| crystal | space group | case | method | calculated VBM–CBM gap [eV] |
|---|---|---|---|---|
| GaAlIn8As10 | Cm, No. 8 | ε_[010] = -1%, uniaxial | DFT (LDA) | 0.00 |
| L-antimony(III) oxide fluoride | - | - | DFT-HSE06 | 4.18 |
| Cu3V4LuO12 | Im-3, No. 204 | - | mTASK | 0.00 |
| Ni4RuCo3Si4 | Pm, No. 6 | - | DFT-HSE06 | 0.00 |
| BiSe2 (bismuth diselenide) | C2/m, No. 12 | - | DFT-HSE06 | 1.27 |
| ZnBa3P3 | Cmce, No. 64 | - | DFT-HSE06 | 0.00 |
| InAuPtSr | R3m, No. 160 | - | LDA (VWN) | 0.00 |
| C36H30N4 | P-1 | at 2 GPa | rVV10 | 0.71 |
| W2VCN2 | C2, No. 5 | under an applied pressure of 5 GPa | DFT-r2SCAN | 0.00 |
| C6H12BO4N2Br | P1, No. 1 | - | DFT-HSE06 | 5.42 |
| C6H6AgLiN4 | P21/c | - | DFT-HSE06 | 4.54 |
| (100)-oriented FeCoScGe2 surface | I-4m2, No. 119 | 3.9 Å thick | HISS | 0.00 |